Calculated properties

We ran HSE06 + SOC on In0.3125Al0.4375Ga0.25N/InxAl1−xN (x = 0.3125) on a (10−10) Mg0.25Zn0.75O substrate and found that its calculated energy gap of the first layer is 2.857 eV and its calculated energy gap of the second layer is 2.994 eV.